Computed values

compound, symmetry, measured, method, remark, result
tetragonal spinel lithium zinc niobate, -, -, HSEsol, -, clamped-ion dielectric permittivity ε(∞) 3.95
CaAl2O7B2, R-3c, -, DFT-HSE06, -, clamped-ion dielectric permittivity ε(∞) 2.34; refractive index n 1.53; optical birefringence 0.070; sub-gap reflectivity R 0.044; high-frequency polarizability α_∞ 11.5 Å³ per formula unit
Cu2(OH)3Cl, C2/m, "Cu2(OH)3Cl (atacamite, Pnma): refractive index 1.86 (at 589 nm, single listed value), size of the birefringence 0.05 (at 589 nm)", DFT-HSE06, -, clamped-ion dielectric permittivity ε(∞) 3.29; refractive index n 1.81; optical birefringence 0.034; sub-gap reflectivity R 0.084; high-frequency polarizability α_∞ 9.74 Å³ per formula unit
GaInCu2Te4, I-4, -, r²SCAN and r²SCAN+rVV10, -, clamped-ion dielectric permittivity ε(∞) 11.6; ε_ion 2.02; refractive index n 3.40; optical birefringence 0.036; sub-gap reflectivity R 0.298; high-frequency polarizability α_∞ 42.2 Å³ per formula unit
ZnV3O8, Iba2, -, DFT-HSE06, -, clamped-ion dielectric permittivity ε(∞) 4.35; refractive index n 2.09; optical birefringence 0.008; sub-gap reflectivity R 0.124; high-frequency polarizability α_∞ 18.6 Å³ per formula unit
MoHfBa2O6, I4/mmm, -, r²SCAN+U and HSE06, -, clamped-ion dielectric permittivity ε(∞) 4.93; ε_ion 24.5; refractive index n 2.22; optical birefringence 0.010; sub-gap reflectivity R 0.143; high-frequency polarizability α_∞ 19.1 Å³ per formula unit
PNF2, Cmc2_1, "PNF2 (P21/c): refractive index 1.379 (at 589 nm, least principal value, 293 K)", r²SCAN and r²SCAN+rVV10, -, clamped-ion dielectric permittivity ε(∞) 2.29; ε_ion 1.24; refractive index n 1.51; optical birefringence 0.224; sub-gap reflectivity R 0.042; high-frequency polarizability α_∞ 3.79 Å³ per formula unit
Sr3CaCu2O6, Cm, -, r²SCAN and HSE06, -, clamped-ion dielectric permittivity ε(∞) 4.19; ε_ion 8.10; refractive index n 2.05; optical birefringence 0.327; sub-gap reflectivity R 0.118; high-frequency polarizability α_∞ 20.6 Å³ per formula unit
V2NiTe2O10, P-1, -, "HSE06, on the structure from r²SCAN", -, clamped-ion dielectric permittivity ε(∞) 5.27
cobalt diphosphide, P2_1/c, -, DFT-r2SCAN, -, clamped-ion dielectric permittivity ε(∞) 21.1; ε_ion 8.42; refractive index n 4.60; optical birefringence 0.217; sub-gap reflectivity R 0.413; high-frequency polarizability α_∞ 8.06 Å³ per formula unit
CoCsO2, Cmce, -, r²SCAN+U and HSE06, has imaginary modes, clamped-ion dielectric permittivity ε(∞) 4.03; ε_ion 6.22; refractive index n 2.01; optical birefringence 0.364; sub-gap reflectivity R 0.112; high-frequency polarizability α_∞ 9.28 Å³ per formula unit
cristobalite-type boron arsenate, I-4, "refractive index 1.68 (tetragonal, at 589 nm)", DFT-HSE06, -, clamped-ion dielectric permittivity ε(∞) 2.76; refractive index n 1.66; optical birefringence 0.011; sub-gap reflectivity R 0.062; high-frequency polarizability α_∞ 6.06 Å³ per formula unit
wurtz-stannite CdLi2GeO4, -, -, DFT-r2SCAN, -, clamped-ion dielectric permittivity ε(∞) 3.29; ε_ion 3.91; refractive index n 1.81; optical birefringence 0.075; sub-gap reflectivity R 0.084; high-frequency polarizability α_∞ 9.60 Å³ per formula unit
MnY2Te4, Fd-3m, -, r²SCAN+rVV10 and PBEsol+U, -, clamped-ion dielectric permittivity ε(∞) 8.73; ε_ion 6.06; refractive index n 2.96; optical birefringence 0.000; sub-gap reflectivity R 0.244; high-frequency polarizability α_∞ 40.9 Å³ per formula unit
Sb3AsS6, Pmc2_1, -, r²SCAN and r²SCAN+rVV10, -, clamped-ion dielectric permittivity ε(∞) 11.5; ε_ion 67.8; refractive index n 3.39; optical birefringence 1.052; sub-gap reflectivity R 0.296; high-frequency polarizability α_∞ 44.6 Å³ per formula unit
lanthanum trifluoride, P6_3cm, "LaF3 (P-3c1): refractive index 1.6 (single crystal, at 550 nm, birefringent)", DFT-HSE06, -, clamped-ion dielectric permittivity ε(∞) 2.64; refractive index n 1.62; optical birefringence 0.006; sub-gap reflectivity R 0.056; high-frequency polarizability α_∞ 4.61 Å³ per formula unit
Ca3HfZr2N6, C2/m, -, DFT-r2SCAN, -, clamped-ion dielectric permittivity ε(∞) 8.43; ε_ion 63.1; refractive index n 2.90; optical birefringence 0.295; sub-gap reflectivity R 0.238; high-frequency polarizability α_∞ 26.9 Å³ per formula unit
PtNiCaO4, Imma, -, r²SCAN+U and HSE06, -, clamped-ion dielectric permittivity ε(∞) 4.44; ε_ion 4.26; refractive index n 2.11; optical birefringence 0.349; sub-gap reflectivity R 0.127; high-frequency polarizability α_∞ 11.1 Å³ per formula unit
Na2Ta2P6O21, P6_3/m, -, DFT-HSE06, -, clamped-ion dielectric permittivity ε(∞) 2.58; refractive index n 1.61; optical birefringence 0.025; sub-gap reflectivity R 0.054; high-frequency polarizability α_∞ 37.2 Å³ per formula unit
PtMgTeO6, P-31c, -, DFT-HSE06, -, clamped-ion dielectric permittivity ε(∞) 4.28; refractive index n 2.07; optical birefringence 0.398; sub-gap reflectivity R 0.121; high-frequency polarizability α_∞ 12.7 Å³ per formula unit
CdCl2-type cobalt dichloride, -, refractive index 1.51 (at 630 nm), DFT-HSE06, -, clamped-ion dielectric permittivity ε(∞) 3.41; refractive index n 1.85; optical birefringence 0.192; sub-gap reflectivity R 0.089; high-frequency polarizability α_∞ 6.67 Å³ per formula unit
cesium orthoarsenate, Pnma, -, DFT-r2SCAN, -, clamped-ion dielectric permittivity ε(∞) 2.76; ε_ion 5.60; refractive index n 1.66; optical birefringence 0.004; sub-gap reflectivity R 0.062; high-frequency polarizability α_∞ 16.6 Å³ per formula unit
InCuSiTe4, I-4, -, r²SCAN and r²SCAN+rVV10, -, clamped-ion dielectric permittivity ε(∞) 9.78; ε_ion 2.04; refractive index n 3.13; optical birefringence 0.002; sub-gap reflectivity R 0.266; high-frequency polarizability α_∞ 38.4 Å³ per formula unit
BaBF5, Pmn2_1, -, DFT-HSE06, -, clamped-ion dielectric permittivity ε(∞) 2.10; refractive index n 1.45; optical birefringence 0.015; sub-gap reflectivity R 0.033; high-frequency polarizability α_∞ 6.07 Å³ per formula unit